Compound, Space group, System, Functional, Remark, Result
orthorhombic WPt, "Pmma, orthorhombic", -, PBEsol + SOC, -, electron phonon coupling lambda 0.39; three lowest branches share of lambda 27 %; superconducting temperature 0.26 K; superconducting temperature anisotropic 0.41 K; superconducting temperature by McMillan's formula 0.29 K; superconducting temperature by Allen and Dynes formula 0.30 K
orthorhombic ScMg3Pt3, "Cmmm, orthorhombic", -, r2SCAN meta-GGA, -, reflectance (450 nm) 45 %; reflectance (550 nm) 57 %; reflectance (633 nm) 65 %; reflectance (650 nm) 66 %
rhombohedral magnesium orthoborate, "R-3c, rhombohedral", -, G0W0 from r2SCAN, -, calculated least direct gap by G0W0 with spin-orbit coupling 7.48 eV; calculated excess of the least direct gap over the band gap by G0W0 with spin-orbit coupling 0.00 eV
tetragonal Mn5As2Te2, "P-4m2, tetragonal", -, r2SCAN+rVV10, the magnetic order is undecided, largest atomic moment 4.24 μB; magnetisation 0.27 T; lead of parallel spins over the best other order -402 meV per magnetic atom
Cd4HgS5, Imm2, -, DFT (PBEsol), -, calculated band gap 0.59 eV
TiGaSi, Cmcm, +2.4% biaxial strain in the (001) plane, DFT (PBEsol), -, lowest optical phonon at the zone centre (negative if imaginary) 100.8 cm⁻¹
Ba2Ir2Al7Tl, P2/m, -, DFT-LDA, doubtful: it includes the strain energy of another functional's geometry, formation energy -0.42 eV/atom
triclinic nickel hydrazinium sulfate, "P-1, triclinic", "(001) surface, outermost layer H, subsurface H and 2 O, from the bulk band edges", HSE06 hybrid DFT, -, surface ionization energy 6.94 eV
NbRu(101) deposited on CeO2(110), -, -, r2SCAN+rVV10 with HSE06 band edges, this method failed a lab check: a barrier's change between two metals on one substrate, electron barrier 0.69 eV; hole barrier 2.79 eV
monoclinic Sc2GaSi, "P2_1/m, monoclinic", -, r2SCAN meta-GGA, -, volume 19.0 Å³/atom
tetragonal Rb2NaCmF6, "I4/m, tetragonal", -, r2SCAN meta-GGA, -, mean Bader basin volume (Rb) 26.1 Å³; mean Bader basin volume (Na) 7.9 Å³; mean Bader basin volume (Cm) 17.3 Å³; mean Bader basin volume (F) 17.2 Å³
cubic Pb2TiSnO6, "Fm-3m, cubic", -, DFT (PBEsol), -, electron effective mass 0.28 m_e
CaPdIrO6, P-31c, -, r2SCAN shifted to the HSE06 gap, -, refractive index at long wavelengths 2.69; electronic permittivity 7.25; refractive index at 589 nm 3.51; birefringence at long wavelengths 0.319; birefringence at 589 nm 0.006; onset of direct absorption at 1 per μm 2.02 eV
rhombohedral Bi2GeTe4, "R-3m, rhombohedral", -, G0W0 from HSE06 with spin-orbit coupling, -, inversion energy by G0W0 (negative if inverted) 0.18 eV; margin of the class by G0W0 0.18 eV
tetragonal Ba2PtCu3Sb4, "P-4m2, tetragonal", -, r2SCAN meta-GGA, -, states at Fermi level with spin-orbit coupling 0.37 per eV per atom
C18H16AuCl2N2P, P-1, -, r2SCAN+rVV10, -, energy above hull 232 meV/atom; cohesive energy 4.94 eV/atom; density 2.11 g/cm³; formation energy with spin-orbit coupling -0.048 eV/atom
inverse spinel magnesium orthotitanate, "Imma, orthorhombic", -, r2SCAN meta-GGA, -, volume 10.7 Å³/atom
monoclinic TlCuAlF6, "C2, monoclinic", -, r2SCAN+U, -, energy above hull 35 meV/atom; density 4.88 g/cm³; formation energy with spin-orbit coupling -2.753 eV/atom
monoclinic strontium dialuminate, "C2/c, monoclinic", native O interstitial (O_i), r2SCAN with HSE06 band edges, further charges may be stable, unpaired electrons (charge 0) 0.00; unpaired electrons (charge -1) 1; unpaired electrons (charge -2) 0.00
monoclinic K2ThSeS2, "C2/m, monoclinic", Se-site vacancy (V_Se), r2SCAN+rVV10 with HSE06 band edges, further charges may be stable, unpaired electrons (charge +2) 0.00; unpaired electrons (charge +1) 1; unpaired electrons (charge 0) 0.00
hexagonal La3RhIrPtSn3, "P-6, hexagonal", -, r2SCAN meta-GGA, -, "electrons per atom (filled shells, Ir 5d) 8.1; band centre from the Fermi level (filled shells, Ir 5d) -2.24 eV; electrons per atom (filled shells, Pt 5d) 9.0; band centre from the Fermi level (filled shells, Pt 5d) -3.24 eV; electrons per atom (filled shells, Sn 5s) 1.3; band centre from the Fermi level (filled shells, Sn 5s) -7.48 eV"
trigonal BaInAlF6, "P3m1, trigonal", -, r2SCAN meta-GGA, -, electron effective mass 1.10 m_e
cubic V2MoCr, "F-43m, cubic", -, r2SCAN meta-GGA, -, plasma frequency 7.12 eV; rms Fermi velocity 5.23 ×10⁵ m/s; resistivity times mean free path 5.85 ×10⁻¹⁶ Ω m²
Ni5Rh3, I-4m2, -, r2SCAN meta-GGA, -, magnetic moment 0.94 μB/atom